First-principles data

Rb3SrPu2O9 (Cm) by r2SCAN+U → principal component of the electric field gradient at the strontium site -1.91 ×10²¹ V/m², EFG asymmetry parameter η at the Sr site 0.12, magnitude of the Sr quadrupole coupling constant 14.1 MHz, highest nuclear quadrupole resonance frequency of strontium 2.35 MHz
Ca3Ti4N7 (C2/m) by r2SCAN → atomic volume 11.9 Å³ per atom